Computed values

r2SCAN+rVV10 with HSE06 band edges predicts that orthorhombic Pb3O4 (110) grown on hexagonal MoSe2 (0001) has a valence-band offset (Pb3O4 minus MoSe2) of -0.17 eV and a conduction-band offset (Pb3O4 minus MoSe2) of 0.17 eV.

r2SCAN+rVV10 with HSE06 band edges predicts that trigonal CaZn2P2 (10-11) grown on orthorhombic MoO3 (100) has a valence-band offset (CaZn2P2 minus MoO3) of 2.92 eV and a conduction-band offset (CaZn2P2 minus MoO3) of 1.21 eV.

r2SCAN+rVV10 with HSE06 band edges predicts that cubic GaP (110) grown on cubic PbS (100) has a valence-band offset (GaP minus PbS) of -0.386 eV and a conduction-band offset (GaP minus PbS) of 1.38 eV.

r2SCAN+rVV10 with HSE06 band edges gives rhombohedral BiFeO3 (11-20) grown on orthorhombic LaInO3 (100) a valence-band offset (BiFeO3 minus LaInO3) of 0.61 eV and a conduction-band offset (BiFeO3 minus LaInO3) of -0.36 eV.

r2SCAN+rVV10 with HSE06 band edges predicts that Cmc21 K2S3(110) on R3m Sb2TeSe2(0001) has a valence-band offset (K2S3 minus Sb2TeSe2) of 0.230 eV and a conduction-band offset (K2S3 minus Sb2TeSe2) of 2.09 eV.

r2SCAN+rVV10 with HSE06 band edges predicts that P63mc InN(11-20) on Ima2 Sr2In2O5(100) has a valence-band offset (InN minus Sr2In2O5) of -0.82 eV and a conduction-band offset (InN minus Sr2In2O5) of -2.43 eV.

r2SCAN+rVV10 with HSE06 band edges predicts that chalcopyrite ZnSnSb2 (110) grown on tetragonal BaTiO3 (210) has a valence-band offset (ZnSnSb2 minus BaTiO3) of 3.17 eV and a conduction-band offset (ZnSnSb2 minus BaTiO3) of 0.252 eV.

r2SCAN+rVV10 with HSE06 band edges gives monoclinic Al2O3 (100) grown on tetragonal MgF2 (100) a valence-band offset (Al2O3 minus MgF2) of 2.73 eV and a conduction-band offset (Al2O3 minus MgF2) of -0.27 eV.